SnGeSi2O8 [Pm] | PBEsol+D3(BJ) | unit cell volume: 111.8 Å³ | number of formula units Z: 1 | volume per atom: 9.314 Å³
tetragonal CdB2H8 [P4_2nm] | DFT-PBEsol | unit cell volume: 201.2 Å³ | number of formula units Z: 2